When Sr3ZnS4 (P4/mmm) is calculated with DFT (PBEsol), the mean electron effective mass is 0.25 m_e.
We ran r2SCAN+rVV10 on Mg2Cs2Te2Se (C2/m, No. 12) and found that its mean electron effective mass is 0.27 m_e.